[r2SCAN+rVV10] monoclinic CuI₂O₆ (P2₁/m): NN I–O separation = 1.79 angstrom, NN Cu–O separation = 1.94 angstrom
[r²SCAN] orthorhombic ZnRh₂Hf (Pmmm), lattice parameters set to TaRh₂Zn values: mean nearest-neighbour distance = 2.664 angstrom, mean distance d_avg of the 12 nearest atoms from the Hf site = 2.788 angstrom
[r²SCAN] tetragonal RhInMgO₄ (P4₁22): effective hole mass parallel to the ab plane = 2.6 m_e, m_h* (∥ c) = 7.5 m_e
[r2SCAN+rVV10] monoclinic La₄SbAsSe₂ (P2/m): bulk modulus = 69 GPa
[r2SCAN+rVV10 with HSE06 band edges] PbS (100)/SrHCl (001) heterojunction: valence band offset ΔE_v (positive if lower in SrHCl) = 2.19 eV, conduction band offset ΔE_c (positive if lower in SrHCl) = -2.41 eV
[r²SCAN] orthorhombic ZnCaBaP₂ (Cmc2₁): m_e* = 0.34 m_e
[r²SCAN] tetragonal Nb₅Ba₂O₉ (P4/mmm), biaxially strained by +0.75% in the (100) plane: c = 12.34 angstrom, calculated density = 6.779 g/cm³, mean nearest-neighbour distance = 2.167 angstrom, distance from oxygen to the closest atom in its first coordination shell = 1.976 angstrom, distance from O to its farthest first-shell neighbor = 2.187 angstrom, (100) out-of-plane strain = -0.354 % [measured: unstrained Nb5Ba2O9 (P4/mmm): a = 4.172, c = 12.24 Å (X-ray diffraction)]
[r²SCAN] HfSnGe2O7 (C2): refractive index with the optical electric field at polar angle 9° from the z-axis and azimuthal angle 180° from the x-axis = 1.993, n (E ∥ b) = 2.029, refractive index with the optical electric field at polar angle 81° from the z-axis and azimuthal angle 0° from the x-axis = 2.078
[r²SCAN] tetragonal Al₃Au₄ScLa₂ (P4̄m2): Drude plasma energy ħΩ_p = 3.27 eV, Fermi-surface rms average of v_F = 3.87 ×10⁵ m/s, electrical resistivity times electron MFP = 19.6 ×10⁻¹⁶ Ω m², smallest intraband plasma frequency = 2.20 eV, largest principal plasma frequency = 3.68 eV, product of resistivity and electron mean free path along the most favourable axis = 15.6 ×10⁻¹⁶ Ω m²
[r²SCAN] trigonal Cu₃MgLa₂ (P3̄m1): ρλ along the worst axis = 23.1 ×10⁻¹⁶ Ω m²
[r²SCAN] tetragonal GaRh₄TiMg₂ (P4/mmm): gallium electric field gradient (V_zz) = 0.42 ×10²¹ V/m², Ga quadrupolar asymmetry parameter η_Q = 0.00, Ga quadrupolar coupling constant C_Q (absolute value) = 1.72 MHz, highest Ga NQR frequency = 0.862 MHz
[MS-PBEl] CuMn2InTe4 (I-42m): m_e* = 0.24 m_e
[r²SCAN] monoclinic PbLi₂O₃ (C2/c): hole effective mass at 2° from [101] = 1.0 m_e, m_h* along b = 2.1 m_e, effective hole mass m_h parallel to [101̄] = 3.5 m_e
[HSE06 with spin–orbit coupling] CaO (Pm-3m), holes: max. power factor/τ (T = 300 K) = 19 ×10¹⁰ W/(m K² s), max. power factor/τ (T = 600 K) = 55 ×10¹⁰ W/(m K² s), max. power factor/τ (T = 900 K) = 100 ×10¹⁰ W/(m K² s)
[r2SCAN+rVV10] triclinic C₁₉H₂₀O₄ (P1): m_e* = 29.00 m_e
[r2SCAN+rVV10 shifted to the HSE06 gap] monoclinic C₇H₆CdN₄S₂ (P2₁/c): refractive index extrapolated to infinite wavelength = 1.84, high-frequency dielectric constant = 3.38, refractive index at a wavelength of 589 nm = 1.89, birefringence Δn at long wavelengths = 0.195, refractive-index anisotropy at 589 nm = 0.213, Abbe number (ν_d) = 22
[HSE06] monoclinic ordered Au₂Sn₀.₅Si₀.₅Bi₂ (Pm), biaxially strained by +0.75% in the (001) plane: calculated energy band gap = 0.00 eV
[r2SCAN with HSE06 band edges] monoclinic ordered Sc₀.₁₂₅Al₀.₈₇₅N (Cm), magnesium atom occupying an aluminum lattice site, Wyckoff site 2a, x = 0.51, y = 0, z = 0.01 (remark: further charges may be stable): (0/-1) level relative to the valence band maximum = 1.11 eV, (0/-1) level's depth below the conduction band minimum = 4.23 eV
[r²SCAN] YGaSi (Imma): average Bader volume of Y = 16.3 Å3, average Bader volume of Ga = 21.5 Å3, average Bader volume of Si = 21.6 Å3
[r²SCAN] monoclinic Zn₂RuMg₈ (C2/m): elastic modulus c46 = 3.6 GPa
[r2SCAN+rVV10] monoclinic NpRb₂Cl₄F₂ (C2/m): magnetization = 0.15 T
[r2SCAN+rVV10] KSnAsS5 (Pbam): ⟨q_Bader⟩(K) = 0.85 e, ⟨q_Bader⟩(Sn) = 1.63 e, ⟨q_Bader⟩(As) = 0.87 e, ⟨q_Bader⟩(S) = -0.67 e
[r²SCAN] delta-Y₂S₃, calculated at 600 K: lattice heat conductivity = 1.6 W/mK, phonon thermal conductivity of the isotopically pure crystal = 1.6 W/mK, lattice thermal conductivity including grain-boundary scattering (100 nm grains) = 1.3 W/mK, thermal diffusivity of the lattice = 0.97 mm²/s, volumetric heat capacity at constant volume = 1.69 MJ/(m³ K), heat-capacity-weighted anharmonic phonon linewidth as a percentage of frequency = 4.0
[r2SCAN+rVV10] orthorhombic ScBa₃P₃ (Pnma): m_e*[010] = 0.90 m_e, electron effective mass m_e* along the a direction = 1.1 m_e, electron mass parallel to the c-axis = 1.7 m_e
[HSE06] TbIr3B2 (P6/mmm): intrinsic S at 300 K = -5 μV/K, intrinsic S at 600 K = -10 μV/K, intrinsic S at 900 K = -14 μV/K
[Boltzmann equation in PET-OMat, on a structure that the potential relaxed and DFT didn't] AgZnAuSiTe4 (I-4), temperature: 300: mean relative phonon linewidth at 300 K (BTE, machine-learning potential) = 9.56 %
[r2SCAN+U] tetragonal Co₂LiF₆ (P4₂nm): effective hole mass parallel to the ab plane = 17 m_e
[r²SCAN] monoclinic Zn₂Ba₂P₂O (C2/m): phonon free energy F_ph(50 K) = 32 meV per atom, phonon free energy F_ph(100 K) = 28 meV per atom, phonon free energy F_ph(200 K) = 8 meV per atom, phonon free energy F_ph(298 K) = -22 meV per atom, phonon free energy F_ph(600 K) = -157 meV per atom, phonon free energy F_ph(1000 K) = -396 meV per atom
[r2SCAN+rVV10] Y4NCl6 (Pbam): Drude plasma energy ħΩ_p = 1.68 eV, Fermi-surface rms average of v_F = 3.49 ×10⁵ m/s, electrical resistivity times electron MFP = 69.8 ×10⁻¹⁶ Ω m², smallest intraband plasma frequency = 0.55 eV, largest principal plasma frequency = 2.81 eV, product of resistivity and electron mean free path along the most favourable axis = 26.0 ×10⁻¹⁶ Ω m²
[HSE06] cubic Pd₅La (F4̄3m): Poisson's ratio (Voigt–Reuss–Hill average) = 0.384, polycrystalline longitudinal sound velocity = 4.044 km s⁻¹, shear sound speed (polycrystalline) = 1.756 km s⁻¹, Debye temperature from elastic constants = 225.0 K
[r²SCAN] CuAuSn8 (C222), +1.6% biaxial strain in the (010) plane: calculated energy band gap = 0.00 eV
[r²SCAN] monoclinic IrY₂SrO₆ (P2₁/c): shear modulus = 52.0 GPa, E-modulus = 137 GPa, Poisson's ratio (μ) = 0.31, calculated density = 6.69 g/cm³, bulk modulus under hydrostatic loading = 113 GPa, universal elastic anisotropy (A_U) = 0.58